With r2SCAN0, we obtain for InAlSe3 (C2/m) (external pressure of 6 GPa) a calculated direct gap E_g,dir of 2.250 eV.
With sX-LDA, we obtain for Y2Se3 (yttrium(III) selenide) (P-3m1) a calculated direct gap E_g,dir of 2.019 eV, a Voigt–Reuss–Hill shear modulus of 14.99 GPa, a Young's modulus (Voigt–Reuss–Hill average) of 41.84 GPa, a C11 of 88.34 GPa, a C12 of 61.39 GPa and a C13 of 57.53 GPa.